Computed values

Task: estimate the DFT-r2SCAN result for Ta5Ru6Sn in P2/m.
Answer: number of 5d electrons per tantalum atom in filled states 3.8, occupied Ta 5d band center relative to the Fermi level -3.23 eV, number of 4d electrons per ruthenium atom in filled states 7.4, occupied Ru 4d band center relative to the Fermi level -3.11 eV, number of 5s electrons per tin atom in filled states 1.2 and occupied Sn 5s band center relative to the Fermi level -9.20 eV

Task: estimate the DFT-r2SCAN result for the (11-1) surface of Ca13Pb2Ti15Tc2O48 in P1.
Answer: surface energy γ 1.10 J m-2

Q: What does DFT-r2SCAN give for CaLa₂Zn₂ in P4/mbm?
A: The magnetic polarization J is 0.096 T and the electron spin polarisation at εF is 37 %.

Q: What does DFT-r2SCAN give for the (0 0 1) surface of monoclinic perovskite bismuth manganese trioxide in C2/c (terminated by half a layer of O over Mn)?
A: The E_vac − EF is 4.31 eV.

Q: What does DFT-r2SCAN give for La₂HfN₃ in Immm?
A: The cell volume per atom is 16.9 A^3/atom.

Q: What does DFT-HSE06 give for a configurationally random alloy of ZnSn(As₁₋ₓPₓ)₂ (x = 0.75) in I4̄2d?
A: The computed fundamental gap including spin–orbit effects is 1.43 eV and the computed bandgap bowing coefficient b is 0.11 eV.

Task: estimate the DFT-r2SCAN result for ZnGaAlS₄ in I4̄.
Answer: me* 0.30 m_e

Q: What does DFT-r2SCAN give for La₅Ge₃Se in P6₃/mcm?
A: The ħω_p is 1.41 eV, the r.m.s. Fermi speed is 2.01 ×10⁵ m/s, the product of resistivity and mean free path is 54.5 ×10⁻¹⁶ Ω m², the lowest Drude plasma frequency is 1.31 eV, the highest plasma frequency ωp in any direction is 1.59 eV and the ρ0λ along the best axis is 40.1 ×10⁻¹⁶ Ω m².